Compound  Space group  Functional  Remark  Mixing energy relative to CsNa2CuS2 and RbNa2CuS2 in the I4/mmm structure [meV/atom]
CsRbNa4Cu2S4  Cmmm  optB86b-vdW  doubtful: the cell and its end members may not have kept one structure  0.829